Computed values

tetragonal Ti₃WMn₂ (P4/mmm) was studied in r²SCAN, where its shear modulus μ equals 53.1 GPa, its modulus of elasticity in tension equals 136 GPa, its Poisson's ratio (μ) equals 0.28, its density ρ equals 7.83 g/cc, its K equals 104 GPa and its elastic anisotropy index Aᵁ equals 0.23.
cubic VPd₄Cu₃ (Im3̄m) was studied in r²SCAN, where its shear modulus μ equals 45 GPa and its modulus of elasticity in tension equals 125 GPa.